Simulation summary

Within DFT-PBE, MgSO4 (I-4) is found to have a volume of the conventional unit cell of 214.4 Å³ and a number of formula units Z of 2.
Cd1 O1 (No. 176) was studied in PET-OMAD-S (machine-learned potential), where its conventional cell volume (Z = 6) equals 233.4 Å³.